Computed values

Compound & Symmetry & Theory & T$_c$ using a Morel–Anderson pseudopotential μ* of 0.10 [K] & T$_c$ using a Morel–Anderson pseudopotential μ* of 0.16 [K] \\
\hline
Co$_7$NiSi$_{16}$ & Fm$\bar{3}$m, cubic & r²SCAN & 0.32 & 0.00 \\
D019 Ti$_3$Ga & P6$_3$/mmc, hexagonal & r²SCAN & 0.00 & 0.00 \\
LaCu$_2$Ge$_2$ & I4/mmm, tetragonal & r²SCAN & 0.16 & 0.00 \\